First-principles data

- ZrIrBi in F-43m, calculated at 300 K: DFT (r2SCAN) wavenumber below which modes carry 50% of the heat in a polycrystal with 100 nm grains 70 cm-1, wavenumber below which modes carry 90% of the heat in a polycrystal with 100 nm grains 132 cm-1
- Y3Zn4Ga4 in Immm: DFT (r2SCAN) mean Bader charge on yttrium atoms 1.66 e, mean Bader charge on zinc atoms -0.44 e, mean Bader charge on gallium atoms -0.80 e
- Cu2In2Se3S in C2: r2SCAN + spin-orbit coupling (remark: The undoped crystal's own electrons and holes change the coefficient by 10 μV/K or more up to 10¹⁸ per cm³ at 300 K, up to 10¹⁹ at 600 K and up to 10²⁰ at 900 K, and the second set's often at heavier doping and lower temperature too. Those values, of which some even have their sign reversed, hang on the gap, and on giving electrons and holes the same relaxation time. r2SCAN usually makes a gap too narrow. HSE06 gives these bands a gap of 0.85 eV) Seebeck coefficient α without doping (third most conductive axis, T = 300 K) -177 μV/K, Seebeck coefficient α without doping (third most conductive axis, T = 600 K) -93 μV/K, Seebeck coefficient α without doping (third most conductive axis, T = 900 K) -67 μV/K
- Ag₁₄GaSn in Amm2, neutral silver-site vacancy (V_Ag) (site 1 of 7), vs. pure elements, 32 atoms/cell: PET-OMat-S (machine-learned potential) defect formation enthalpy ΔH_f 0.83 eV
- C₆H₁₂Cl₂GeSe₂ in Cmc2₁: r2SCAN+rVV10 elastic constant C11 49.7 GPa, elastic constant C12 2.0 GPa, elastic constant C13 6.4 GPa, elastic constant C22 17.2 GPa, elastic constant C23 8.3 GPa, elastic constant C33 24.2 GPa
- MnRu₃ in P6₃/mmc: DFT (r2SCAN) reflectivity at 450 nm 71 %, reflectivity at 550 nm 68 %, reflectivity at 633 nm 65 %, reflectivity at 650 nm 64 %
- vanadyl hydroxide in C2/c: r2SCAN+U+rVV10 nearest-neighbour bond length d(O–H) 1.00 Å, nearest-neighbour bond length d(V–O) 1.63 Å
- NASICON-type MnTi₄(PO₄)₆: r2SCAN+U root-mean-square displacement of Mn along one axis at 298 K 0.103 Å, root-mean-square displacement of Ti along one axis at 298 K 0.067 Å, root-mean-square displacement of P along one axis at 298 K 0.068 Å, root-mean-square displacement of O along one axis at 298 K 0.104 Å